Simulation summary

[r2SCAN] B2CaNiRu (space group I-4m2, No. 119): bulk modulus K = 98 GPa